hybrid DFT (HSE06) gives KRbBi₂S₄ (C2) an atomic volume of 32.7 A^3/atom.
DFT (r2SCAN) predicts that MgPd₂Te (P4/mmm) has a calculated energy gap of 0.00 eV.
PBEsol, with the gap widened to HSE06's gives ordered Ba₀.₂Sr₀.₈O (C2/m) an ε∞ (scissor-corrected to the HSE06 gap) of 3.5 and a static dielectric constant with the band gap corrected to the HSE06 value of 28.1.
HSEsol gives a (100)-oriented LaNi₂SnP surface (P4/nmm) (4.3-Å-thick slab) (remark: doubtful) a density of electronic states g(E) within roughly 0.2 eV on either side of the Fermi level of 0.550 states/eV per atom.
DFT (r2SCAN) predicts that the (010) surface of SmTiO3Cl (C2/m) (ending in SmTiO3Cl over SmTiO3Cl, from the bulk band edges) (remark: 4f levels left out) has a surface electron affinity of 3.19 eV.
DFT (r2SCAN) gives Pu₂Ir₅B₄ (Fmmm) a N(EF) with SOC of 0.40 per eV per atom.
DFT (r2SCAN) gives La₄Pd₂Au₅ (P2/m) an unscreened free-electron (Drude) plasma energy of 3.37 eV, a lowest of the three principal unscreened plasma energies of 3.14 eV, a lowest plasmon energy ħω_pl of 10.68 eV, a localised surface plasmon Q factor (−ε1/ε2) for 633 nm light of 0.25, an opaque-surface solar absorptance α_sol of 44 % and a visible light transmittance of a 10 nm film of 40 %.
r2SCAN+rVV10 with HSE06 band edges gives InOBr/MoSi₂N₄ bilayer a conduction-band edge of InOBr above that of MoSi₂N₄ of -0.755 eV.